Formula & Space group & Functional & Result \\
\hline
tungsten triselenide & Pm-3m, #221 & PET-MAD-S 1.6 (machine-learned potential) & cell volume (4 atoms) 116.9 Å³ \\
LuScSi2O7 & C2 & SevenNet-0 (machine-learned potential) & cell volume (Z = 2) 269.2 Å³; volume per atom 12.24 Å³ \\
Hf5 N10 Y4 & C2/m, #12 & r²SCAN & cell volume 514.9 Å³; number of formula units Z 2 \\
Rb1 Sb1 Sn1 & R3m, #160 & PET-MAD-S 1.6 (machine-learned potential) & cell volume (hexagonal axes) 350.8 Å³; number of atoms in the cell 9; volume per atom 38.97 Å³ \\